Crystal	Space group	Theory	Upper-bound estimate of the polarization reversal barrier E_b [meV atom⁻¹]	Upper limit on the depth of the polar energy well [meV atom⁻¹]	Upper bound on the theoretical polarization switching field [MV/cm]	Energy of the nonpolar reference structure relative to the polar phase [meV atom⁻¹]
Ta12WO33	No. 5	r2SCAN meta-GGA	83.6	83.6	127	83.6
Sn2B2O5	No. 1	r2SCAN meta-GGA	263	43.9	157	43.9